Simulation summary

AgSn4P6O24 in P-1 | r2SCAN shifted to the HSE06 gap | refractive index at 589 nm (at 34° from b): 1.45 | refractive index at 589 nm (at 27° from a): 1.57 | refractive index at 589 nm (at 62° from b): 1.66
(H3O)Ag(HSO4)2 in P21/c | r2SCAN+rVV10 shifted to the HSE06 gap | refractive index at 589 nm (at 27° from a): 1.57 | refractive index at 589 nm (along b): 1.61 | refractive index at 589 nm (at 42° from c): 1.64
EuSr2SbO6 in R-3 | r2SCAN shifted to the HSE06 gap | refractive index at 589 nm (across c): 1.84 | refractive index at 589 nm (along c): 1.83
K2RbBAs2 in C2/c | r2SCAN+rVV10 shifted to the HSE06 gap | refractive index at 589 nm (along b): 2.08 | refractive index at 589 nm (at 48° from c): 2.09 | refractive index at 589 nm (at 27° from a): 3.19